r²SCAN predicts that GaInZnS$_4$ (I$\bar{4}$) (at a temperature of 300 K) has a median free path (heat carriers) of 140 nm, a median speed (heat carriers) of 2.5 km/s and a median lifetime (heat carriers) of 56 ps.

r²SCAN gives ordered TiGe$_{0.5}$Si$_{1.5}$ (Pmmn) (at a temperature of 600 K) a median free path (heat carriers) of 11 nm, a median speed (heat carriers) of 3.3 km/s and a median lifetime (heat carriers) of 3.7 ps.

r2SCAN+rVV10 predicts that MoSeS (P$\bar{3}$m1) (at a temperature of 600 K) has a median free path (heat carriers) of 63 nm, a median speed (heat carriers) of 3.1 km/s and a median lifetime (heat carriers) of 16 ps.

r²SCAN predicts that YbF$_3$ (Pnma) (at a temperature of 600 K) has a median free path (heat carriers) of 7.6 nm, a median speed (heat carriers) of 2.5 km/s and a median lifetime (heat carriers) of 2.6 ps.